{"compound": "Ba2HgP2", "space_group": "Cmc21, no. 36", "method": "HSEsol", "calculated lowest direct band-gap energy E_dir [eV]": 0.900}
{"compound": "Mn2SiSe4", "space_group": "Pnma", "system": "at 600 K", "method": "r²SCAN", "cutoff frequency for 50% of the phonon heat transport in 100 nm grains [1/cm]": 43, "cutoff frequency for 90% of the phonon heat transport in 100 nm grains [1/cm]": 116}
{"compound": "MgS2", "space_group": "Pa-3, no. 205", "system": "at T = 300 K", "method": "r²SCAN", "median mean free path Λ of thermal energy carriers [nm]": 34, "median speed of heat-carrying phonons [km/s]": 3.3, "median phonon lifetime (heat-carrying modes) [ps]": 9.8}
{"compound": "FeScIn2O6", "space_group": "R3", "method": "r2SCAN+U and HSE06", "remark": "signs depend on the cell's orientation", "piezoelectric constant d11 [pC/N]": -0.4, "piezoelectric constant d14 [pC/N]": -0.1, "piezoelectric constant d15 [pC/N]": -5.1, "piezoelectric constant d22 [pC/N]": -1.1, "piezoelectric constant d31 [pC/N]": 0.9, "piezoelectric constant d33 [pC/N]": -5.6}